Computed values

HSE06 hybrid DFT predicts that CdGa<sub>4</sub>As<sub>4</sub>Se in R3m has a conventional cell volume (hexagonal axes) of 719.4 Å³ and a number of atoms in the cell of 30.

BEEF-vdW predicts that calcium gold silicide (CaAu<sub>2</sub>Si) in R-3m has a unit cell volume (hexagonal axes, 12 atoms) of 263.9 Å³ and a volume per atom of 21.99 Å³.

r2SCAN+U gives potassium cobalt oxide (K<sub>2</sub>Co<sub>2</sub>O<sub>5</sub>) in R32 a unit cell volume (hexagonal axes, 27 atoms) of 504.6 Å³.

vdW-DF-cx gives barium molybdenum oxide (Ba<sub>3</sub>Mo<sub>2</sub>O<sub>7</sub>) in I4/mmm a cell volume V of 348.0 Å³ and a number of atoms in the cell of 24.

HSE06 hybrid DFT gives calcium magnesium oxide (CaMgO<sub>2</sub>) in Pmmn a cell volume V (Z = 2) of 92.82 Å³.

HISS gives yttrium nickel silicide (YNi<sub>2</sub>Si<sub>2</sub>) in I4/mmm a volume of the conventional unit cell of 146.0 Å³ and a number of formula units Z of 2.

DFT (PBE) gives EuIBr in Pnma a unit cell volume (Z = 4) of 399.1 Å³.

DFT-LDA gives Y2Ge2O7 in C2/m a unit-cell volume of 295.7 Å³ and a number of atoms in the cell of 22.

DFT (PBEsol) gives Na4MgCdCl8 in P2/m a volume of the conventional unit cell (14 atoms) of 315.4 Å³ and a volume per atom of 22.53 Å³.

SevenNet-l3i5 (machine-learned potential) gives Li<sub>6</sub>NO<sub>5</sub>I in F-43m a unit cell volume (52 atoms) of 594.0 Å³.

r2SCAN meta-GGA predicts that La(SeO<sub>3</sub>)F in P2<sub>1</sub>/c has a unit cell volume of 1094 Å³ and a number of formula units Z of 12.

MACE-MPA-0 (machine-learned potential) predicts that copper nickel oxide (CuNi<sub>2</sub>O<sub>4</sub>) in Fd-3m has a unit-cell volume (56 atoms) of 564.8 Å³ and a volume per atom of 10.08 Å³.

r2SCAN meta-GGA predicts that Sr<sub>2</sub>PtPd<sub>3</sub>Al<sub>4</sub> intermetallic in P-4m2 has a unit cell volume of 199.9 Å³ and a number of formula units Z of 1.

HSE06 hybrid DFT gives Cd2PoSe in I-42d a conventional cell volume of 535.2 Å³ and a number of atoms in the cell of 16.

SevenNet-l3i5 (machine-learned potential) predicts that calcium titanium oxide (CaTi<sub>2</sub>O<sub>5</sub>) in Cmcm has a conventional cell volume (32 atoms) of 490.3 Å³.

r2SCAN meta-GGA predicts that AuPu(PO<sub>4</sub>)<sub>2</sub> in C2/m has a unit cell volume of 415.9 Å³, a number of formula units Z of 2 and a volume per atom of 17.33 Å³.